Simulation summary

* Cd(OH)₂·H₂O (Cmc2₁): r2SCAN+D3 total spin moment 0.00 μB per formula unit
* FeBi2 (I4/mcm): LDA (VWN) (remark: other calculations of this phase find no net moment) total magnetic moment 2.23 μB per formula unit